DFT results

Within r2SCAN+U, Tb2NiMnO6 [P21/c] is found to have a G of 92.3 GPa, a Young's modulus E of 239 GPa, a Poisson ratio of 0.30, a calculated density of 8.03 g/cm^3, an incompressibility K of 196 GPa and an elastic anisotropy index Aᵁ of 0.18. Within r2SCAN, rhombohedral Sc8AsSe4S3 [R-3m, no. 166] is found to have a G of 53.5 GPa, a Young's modulus E of 135 GPa, a Poisson ratio of 0.26, a calculated density of 4.53 g/cm^3, an incompressibility K of 92.9 GPa and an elastic anisotropy index Aᵁ of 1.0. Within r2SCAN, rhombohedral CaVO2 [R-3m, no. 166] is found to have a G of 97 GPa and a Young's modulus E of 241 GPa. Within r2SCAN, tetragonal MoNi6Zn [P4/mmm, no. 123] is found to have a G of 106 GPa, a Young's modulus E of 274 GPa, a Poisson ratio of 0.29, a calculated density of 9.48 g/cm^3, an incompressibility K of 222 GPa and an elastic anisotropy index Aᵁ of 0.68.